Within r2SCAN+rVV10, W5Ir4Ni [P4/mmm] is found to have a unit cell volume of 144.3 Å³ and a number of atoms in the cell of 10.